First-principles data

r2SCAN+rVV10 predicts that Rb3MgCl5 (I4/mcm) has an electron mass (in the ab plane) of 0.42 m_e and an electron mass (along c) of 0.41 m_e.